PBEsol predicts that CdPb₃S₃Se [R3m, no. 160] has a unit cell volume (hexagonal axes, 24 atoms) of 593.4 Å³.
r2SCAN+rVV10 predicts that Y₃RuNi₂ [P4/mmm, no. 123] has a unit cell volume (Z = 1) of 114.2 Å³.
PBEsol predicts that Sr₆Bi₃IBr₂ [C2/m, no. 12] has a unit cell volume of 897.0 Å³, a number of formula units Z of 2 and a volume per atom of 37.37 Å³.
MACE-MPA-0 (machine-learned potential) predicts that ZnHgTe₂ [P4̄m2, no. 115] has a unit cell volume of 133.3 Å³ and a number of atoms in the cell of 4.